Calculated properties

r2SCAN+rVV10 predicts that triclinic C$_{12}$H$_{16}$NiS$_{8}$ (P1, no. 1) has a band centre from the valence band top (filled shells, S 3p) of -3.85 eV.

DFT-r2SCAN predicts that orthorhombic SnZnCaAs$_{2}$ (Cmc2$_{1}$, no. 36) has a band centre from the valence band top (filled shells, As 4s) of -10.66 eV, an electrons per atom (filled shells, As 4p) of 4.4 and a band centre from the valence band top (filled shells, As 4p) of -2.50 eV.

r2SCAN+rVV10 gives Cs2UAs2S6 (C2/m) a band centre from the valence band top (filled shells, As 4s) of -10.17 eV, an electrons per atom (filled shells, As 4p) of 2.9, an electrons per atom (filled shells, S 3p) of 4.5 and a band centre from the valence band top (filled shells, S 3p) of -1.89 eV.

r2SCAN+rVV10 gives monoclinic CdTlLiTe$_{2}$ (C2/m, no. 12) a band centre from the valence band top (filled shells, Te 5s) of -10.48 eV, an electrons per atom (filled shells, Te 5p) of 4.9 and a band centre from the valence band top (filled shells, Te 5p) of -1.74 eV.

DFT-r2SCAN gives SrCu2GeS4 (C2) a band centre from the valence band top (filled shells, S 3p) of -3.81 eV.

r2SCAN+rVV10 gives orthorhombic NpZnKSe$_{3}$ (Cmcm, no. 63) a band centre from the valence band top (filled shells, Np 5f) of -0.83 eV, an electrons per atom (filled shells, Se 4p) of 4.8 and a band centre from the valence band top (filled shells, Se 4p) of -3.27 eV.

DFT-r2SCAN predicts that orthorhombic HfCrCuSe$_{4}$ (Imma, no. 74) has a band centre from the valence band top (filled shells, Se 4p) of -3.46 eV.

r2SCAN+rVV10 gives monoclinic UCsTe$_{2}$Cl (P2$_{1}$/m, no. 11) a band centre from the valence band top (filled shells, Te 5s) of -10.13 eV, an electrons per atom (filled shells, Te 5p) of 4.5, a band centre from the valence band top (filled shells, Te 5p) of -1.63 eV, an electrons per atom (filled shells, Cl 3p) of 5.4 and a band centre from the valence band top (filled shells, Cl 3p) of -3.60 eV.

r2SCAN+rVV10 gives orthorhombic Sn$_{2}$MnTe$_{3}$ (Pnma, no. 62) a band centre from the valence band top (filled shells, Te 5s) of -11.42 eV, an electrons per atom (filled shells, Te 5p) of 4.5 and a band centre from the valence band top (filled shells, Te 5p) of -2.82 eV.

r2SCAN+U+rVV10 gives tetragonal MnTl$_{3}$Cl$_{7}$ (P4/mbm, no. 127) a band centre from the valence band top (filled shells, Cl 3p) of -2.13 eV.

r2SCAN+U predicts that monoclinic Pu$_{2}$NaRbI$_{8}$ (P2/m, no. 10) has a band centre from the valence band top (filled shells, I 5p) of -1.39 eV.

r2SCAN+rVV10 predicts that monoclinic Ba$_{2}$GeSe$_{4}$ (P2$_{1}$/m, no. 11) has a band centre from the valence band top (filled shells, Se 4p) of -1.80 eV.

r2SCAN+U+rVV10 predicts that monoclinic Al$_{2}$MnI$_{6}$Br$_{2}$ (C2/m, no. 12) has a band centre from the valence band top (filled shells, Br 4p) of -1.85 eV.

r2SCAN+rVV10 predicts that orthorhombic ErTeI (Pmmn, no. 59) has a band centre from the valence band top (filled shells, I 5p) of -2.30 eV.

r2SCAN+U+rVV10 gives monoclinic CrSbBr$_{6}$ (C2, no. 5) a band centre from the valence band top (filled shells, Br 4p) of -2.40 eV.

r2SCAN+rVV10 gives Ba2Pa(SH)S4 (Cmc21) a band centre from the valence band top (filled shells, H 1s) of -5.45 eV, an electrons per atom (filled shells, S 3p) of 4.8 and a band centre from the valence band top (filled shells, S 3p) of -1.61 eV.